Compound, Space group, System, Functional, Work function [eV], experiment
(1 0 1)-oriented monoclinic TiO surface, -, -, r²SCAN, 2.73, TiO (phase not stated): work function 4.7 eV (photoemission spectroscopy)
(1 0 0)-oriented tetragonal Pd₅Au₂Te surface, "I4/mmm, no. 139", slab thickness = 4.1 Å, GGA-PBEsol, 5.03, -
(1 0 1)-oriented orthorhombic Fe₂Pt₃ surface, "Fdd2, no. 43", FePt termination above FePt and Pt, r²SCAN, 4.96, -
BaNiGa2, Cmcm, "(001) surface, 14.1 Å film", HSE, 3.12, -
(1 5 1)-oriented orthorhombic V₂RuB₂ surface, "Cmmm, no. 65", -, r²SCAN, 4.04, -
(1 0 -1)-oriented monoclinic Ir₂Ga₅ surface, "C2/c, no. 15", -, r²SCAN, 4.47, -
(10-13)-oriented hexagonal TaBeB surface, "P6₃/mmc, no. 194", -, r²SCAN, 4.37, -
(0 0 1)-oriented orthorhombic PrCuGe₂ surface, "Cmcm, no. 63", -, r²SCAN, 3.84, -
(1 1 1)-oriented cubic EuTl₃ surface, "Pm-3m, no. 221", EuTl₃ termination above EuTl₃, r²SCAN, 3.43, -
(11-20)-oriented rhombohedral Ti₂RhN surface, "R-3m, no. 166", slab thickness = 8.7 Å, r²SCAN, 3.52, -
(0 1 0)-oriented monoclinic BaMgIn₁₁ surface, "C2/m, no. 12", 2 In termination above 2 In and 2 In, r²SCAN, 4.05, -
(0001)-oriented hexagonal La₇Pd₃ surface, "P6₃mc, no. 186", La termination above 3 Pd, r²SCAN, 2.58, -
Mn2Fe2PdNi3, P4/mmm, "(110) surface, 7.5 Å film", GGA-PBEsol, 4.59, -
(0001)-oriented rhombohedral CaC₆ surface, "R-3m, no. 166", Ca termination above 6 C, r²SCAN, 3.31, -
(0001)-oriented hexagonal Zr₅NiSb₃ surface, "P6₃/mcm, no. 193", ZrNi (out of Zr₂Ni) termination above Zr₃Sb₃, r²SCAN, 3.43, -
(1 0 0)-oriented tetragonal ScB₄ surface, "P4/mbm, no. 127", ScB termination above B, r²SCAN, 4.24, -
(1 0 0)-oriented tetragonal Sc₃MgRh₂ surface, "P4/mmm, no. 123", a half-occupied layer of Sc termination above MgRh₂, r²SCAN, 2.76, -
(0 1 0)-oriented monoclinic AuCuNi₃Sn₂ surface, "Cm, no. 8", slab thickness = 9.8 Å, GGA-PBEsol, 4.65, -
Ti5CS4, R-3m, (01-15) surface, r²SCAN, 3.45, -
(0001)-oriented trigonal Ba₃Pd₂ surface, "P-3m1, no. 164", -, r²SCAN, 2.33, -
La4GeSe3, I4/mmm, "(101) surface, ending in half a plane of LaSe over LaSe and LaGe", r²SCAN+rVV10, 2.44, -
(0 0 1)-oriented monoclinic V₃Ni₁₀Zn surface, "C2/m, no. 12", nonmagnetic calculation, r²SCAN, 4.68, -
tetragonal CrB, I41/amd, "(001) surface, ending in Cr over B", r²SCAN, 4.10, CrB (Cmcm): work function 3.02 eV (extrapolated to 0 K from linear high-temperature dependence)
Hg5Se4S, R3m, "(01-12) surface, ending in Hg over Se, Hg, Se, Hg and S", r²SCAN+rVV10, 4.23, -